- LiTi$_2$Tc (Fm$\bar{3}$m, cubic): r2SCAN conventional cell volume 238.6 Å³, number of atoms in the cell 16
- ZrTeHI (R3m, rhombohedral): HSE06+D3(BJ) conventional cell volume (hexagonal axes) 253.5 Å³, number of formula units Z 3